DFT results

Formula  Space group  System  Theory  Remark  Result
sodium calcium manganese fluoride Na2CaMnF6  R3  -  HSE06 hybrid DFT  -  calculated bandgap 5.2 eV
PbAc2S4  I-42d  -  r2SCAN+rVV10  -  V/N 26 Å³/atom
PbCrO(BO3)  Pnma  (0 0 1) facet, Pb-terminated, with B, 2 O and O beneath  r2SCAN+U  -  half the trace of the surface stress tensor (tensile positive) -0.1 N/m
barium copper germanide BaCu3Ge2  C2/m  -  r2SCAN meta-GGA  -  Im ε_inter at ħω = 3 eV 10; Im ε_inter at ħω = 5 eV 7.3
C2H8BiGeNS4  P2_1  -  r2SCAN+rVV10  -  electric field gradient Vzz at N -2.08 ×10²¹ V/m²; asymmetry parameter η of the N EFG tensor 0.97; absolute value of the nuclear quadrupole coupling constant of nitrogen 1.03 MHz; highest nuclear quadrupole resonance frequency of nitrogen 1.02 MHz; electric field gradient Vzz at Bi 9.90 ×10²¹ V/m²; asymmetry parameter η of the Bi EFG tensor 0.91
InSnTe2  R-3m  -  r2SCAN+rVV10  -  product of resistivity and electron mean free path along the least favourable axis 19.8 ×10⁻¹⁶ Ω m²
Nb5Mo4Al intermetallic  P4/mmm  -  DFT (PBEsol)  -  compression modulus 209 GPa
PtAu3 intermetallic  R-3m  -  OFR2  doubtful: it includes the strain energy of another functional's geometry  heat of formation 0.0 eV atom⁻¹
CuGe2Bi3  Cc  at 1 GPa  r2SCAN meta-GGA  -  lattice constant a 7.613 Å; cell parameter along the b axis 13.24 Å; lattice parameter c 7.630 Å; ρ 7.656 g/cm³; average nearest-neighbor distance ⟨dNN⟩ 2.632 Å; ⟨d⟩ from the Bi site to its 4 NNs 2.703 Å
Ta3AsTe3  P6_3/m  -  r2SCAN meta-GGA  -  product of resistivity and electron mean free path along the least favourable axis 87.7 ×10⁻¹⁶ Ω m²
SrHgZn4 intermetallic  P-6m2  -  r2SCAN meta-GGA  -  heat of formation -0.2 eV atom⁻¹
rankinite (tricalcium disilicate)  -  point defect N_i  r2SCAN, against HSE06's band edges  -  donor ionisation energy (EC − ED) 4.61 eV; deepest defect energy level (above the VBM or below the CBM, whichever is closer) 2.75 eV
SrIn4 intermetallic  I4/mmm  -  r2SCAN meta-GGA  -  heat of formation -0.4 eV atom⁻¹
barium copper cobalt fluoride BaCuCoF6  C2  -  r2SCAN+U  -  magnetic moment 0.0 μB per atom
CuGaTeSe  I212121  holes  r2SCAN with spin–orbit coupling  The undoped crystal's own electrons and holes change the coefficient by 10 μV/K or more up to 10¹⁸ per cm³ at 600 K and up to 10¹⁹ at 900 K, and the second set's often at heavier doping and lower temperature too. Those values, of which some even have their sign reversed, hang on the gap, and on giving electrons and holes the same relaxation time. r2SCAN usually makes a gap too narrow. HSE06 gives these bands a gap of 1.09 eV  maximum power factor per unit relaxation time (PF/τ) at 300 K 7.6 ×10¹⁰ W/(m K² s); maximum power factor per unit relaxation time (PF/τ) at 600 K 29 ×10¹⁰ W/(m K² s); maximum power factor per unit relaxation time (PF/τ) at 900 K 53 ×10¹⁰ W/(m K² s)
ScGeMoO6  P4_2nm  at 300 K  r2SCAN+U  -  lattice thermal conductivity (kL) 11 W/(m K); lattice thermal conductivity without isotope scattering 11 W/(m K); lattice contribution to the thermal conductivity with 100 nm grains 7.4 W/(m K); lattice contribution to the thermal diffusivity 3.9 mm²/s; constant-volume volumetric heat capacity ρc_v 2.81 MJ/(m³ K); heat-capacity-weighted anharmonic linewidth (% of frequency) 2.0